| compound | space group | theory | remark | result |
|---|---|---|---|---|
| La1 Pt9 Y2 | R3̄m, No. 166 | r²SCAN | - | net magnetic moment 0.00 μB per formula unit |
| I1 In2 Li1 Te3 | Cm, No. 8 | r2SCAN+rVV10 | - | total spin moment 0.00 μB/formula unit |
| Al1 Cr1 Mg1 S4 | Imma, No. 74 | r²SCAN | - | total spin moment 0.00 μB/formula unit |
| Cr1 N1 | P6̄2m, No. 189 | r2SCAN-L | another spin order may be lower | magnetic moment 1.12 μB per formula unit |
| Cl4 Nb1 O2 W1 | Cm, No. 8 | optB86b-vdW | - | M_tot per f.u. 0.00 μB |
| Cd1 Rb1 Sb1 | P6₃/mmc, No. 194 | r2SCAN+rVV10 | - | magnetic moment 0.00 μB per formula unit |
| AgCrS2 | R3m | PW91 | other calculations of this phase find no net moment | magnetic moment 3.0 μB/formula unit |
| Ba1 Be2 La1 Lu1 O6 | Cm, No. 8 | r²SCAN | - | magnetic moment 0.00 μB/formula unit |
| TcO(SeO₄)·H₂O | C2, No. 5 | r²SCAN | - | total moment μ_tot 0.00 μB per formula unit |
| Cl1 F7 Ge2 | R3m, No. 160 | r2SCAN+D4 | - | net magnetic moment 0.00 μB/formula unit |
| Ir3 Si4 W1 | Pm, No. 6 | r²SCAN | - | magnetic moment per formula unit 0.00 μB |
| Mn1 Ni3 Pd1 | I4mm, No. 107 | GGA-PBEsol | another spin order may be lower | magnetic moment per formula unit 4.47 μB |
| B18 Ti8 V1 | P6/mmm, No. 191 | r²SCAN | - | net magnetic moment 0.00 μB/formula unit |
| Tl2PbNpCl8 | P2/m | r2SCAN+U | - | magnetic moment 3.0 μB per formula unit |
| O4 Rb4 Ru1 | C2/m, No. 12 | GGA-PBEsol | other calculations of this phase find no net moment | net magnetic moment 2.00 μB/formula unit |
| Lu2S3 | Pnma | r²SCAN | - | total magnetic moment 0.00 μB per formula unit |
| TbSeBr | Pmmn | rev-vdW-DF2 | 4f moments left out | total magnetic moment 0.00 μB per formula unit |
| O9 Si4 Sr1 | P321, No. 150 | r²SCAN | - | net magnetic moment 0.00 μB per formula unit |
| Sr2CoCrO8 | P-1 | r²SCAN | - | magnetic moment 1.00 μB/formula unit |
| Ge3 Pu1 | Pm3̄m, No. 221 | GGA-PBEsol | not the ground state | total moment μ_tot 4.82 μB per formula unit |
| Cd7 Mg1 O8 | P3m1, No. 156 | HSE | - | total moment μ_tot 0.00 μB per formula unit |
| Cr3 O16 Ti2 W1 | P2₁/m, No. 11 | r2SCAN+rVV10 | - | total spin moment 0.00 μB/formula unit |
| Ni8CuZn2Si12P | F-43m | GGA-PBEsol | - | total moment μ_tot 0.00 μB per formula unit |
| As1 Cu1 Zr2 | P2₁/m, No. 11 | r²SCAN | - | total spin moment 0.00 μB/formula unit |
| Cs1 Hg1 Sc1 Se2 Te1 | Cmcm, No. 63 | HSEsol | - | total spin moment 0.00 μB/formula unit |
| Ag1 Ca2 F8 La1 | I4/mmm, No. 139 | r²SCAN | - | total magnetic moment 0.00 μB/formula unit |
| Ca2 Ge1 Zn5 | P2₁/m, No. 11 | r²SCAN | - | magnetic moment 0.00 μB/formula unit |
| RbZn3(CO3)4 | R32 | r²SCAN | - | total spin moment per formula unit 1.0 μB |
| RbNaFe2O4 | P21 | GGA-PBE | - | net moment 0.00 μB/formula unit |
| L12 FePd₃ | - | GGA-PBE | - | M_tot per f.u. 4.31 μB |
| Cu3 K1 S2 | R3̄m, No. 166 | GGA-PBE | - | total spin moment 0.00 μB per formula unit |
| Ge2 Si1 Sn1 | I4̄2d, No. 122 | r²SCAN | - | magnetic moment per formula unit 0.00 μB |